DFT results

Calculations on GaBr2 (Pnna, orthorhombic) with hybrid DFT (HSE06) yield an E_f of -0.87 eV atom⁻¹.
Calculations on Ta2MoN5 (C2) with DFT (r2SCAN) yield an E_f of -0.94 eV atom⁻¹.
With DFT (r2SCAN), we obtain for PrNiGe2 (Cmcm, orthorhombic) an E_f of -0.78 eV atom⁻¹.
With DFT (r2SCAN), we obtain for La12Ru6Bi (Im-3, cubic) an E_f of -0.33 eV atom⁻¹.
Calculations on CaAgSn3 (I4mm) with hybrid DFT (HSE06) yield an E_f of -0.19 eV atom⁻¹.
Calculations on Co7GeSi6 (P4/mmm, tetragonal) with SevenNet-0 (machine-learned potential) yield an E_f of -0.41 eV atom⁻¹.
With DFT (r2SCAN), we obtain for Sc2VAsO8 (Amm2, orthorhombic) an E_f of -2.81 eV atom⁻¹.
Calculations on Mo3Co3N (Fd-3m) with DFT (r2SCAN) yield an E_f of -0.14 eV atom⁻¹.
With hybrid DFT (HSE06), we obtain for Ni6CoMn8O23F (P1, triclinic) an E_f of -1.60 eV atom⁻¹.
With DFT (r2SCAN), we obtain for a disordered solid solution of Co2Fe0.5Ti0.5Ga (Fm-3m, cubic) an E_f of -0.36 eV atom⁻¹.
Calculations on TaVIr2 (P4/mmm, tetragonal) (1/1 SL) with RPA@r2SCAN yield an E_f of -0.59 eV atom⁻¹.
Calculations on Na3Cu3As2Se2S6 (P1) with MACE-MPA-0 (machine-learned potential) yield an E_f of -0.46 eV atom⁻¹.
With DFT (r2SCAN), we obtain for Ti2Nb2C3 (C2/m, monoclinic) an E_f of -0.81 eV atom⁻¹.
Calculations on HfTi3O8 (C222) with DFT (r2SCAN) yield an E_f of -3.49 eV atom⁻¹.
With DFT (r2SCAN), we obtain for Ni2Pd5Cu (I4/mmm, tetragonal) an E_f of 0.05 eV atom⁻¹.
With DFT (r2SCAN), we obtain for CaYPt2 (Amm2) an E_f of -1.15 eV atom⁻¹.
With DFT (r2SCAN), we obtain for Hf2TiRh (P4/mmm, tetragonal) an E_f of -0.45 eV atom⁻¹.
Calculations on CrPd3Cu2 (Cmmm) with DFT (r2SCAN) yield an E_f of -0.13 eV atom⁻¹.
With DFT (LDA), we obtain for Cs2SrS2O8 (R-3m) (remark: doubtful: it includes the strain energy of another functional's geometry) an E_f of -2.39 eV atom⁻¹.
Calculations on Ta2Mo2C3 (C2/m, monoclinic) with DFT (r2SCAN) yield an E_f of -0.41 eV atom⁻¹.
With hybrid DFT (HSE06), we obtain for 8H-SiC (P63mc) an E_f of -0.28 eV atom⁻¹. In experiments on SiC (phase not stated), the formation enthalpy is -65.3 kJ/mol (298 K).
Calculations on RbPdTe (C2/m, monoclinic) with r2SCAN+rVV10 yield an E_f of -0.76 eV atom⁻¹.
With DFT (r2SCAN), we obtain for Ir5Al (Cmmm, orthorhombic) an E_f of -0.26 eV atom⁻¹.
Calculations on ordered Zr1.5Ti1.5Sn (P-6m2, hexagonal) with DFT-PBEsol yield an E_f of -0.34 eV atom⁻¹.